compound	symmetry	method	calculated minimum vertical gap between the valence and conduction bands [eV]
monoclinic Co7NiP4	No. 6	DFT-r2SCAN	0.13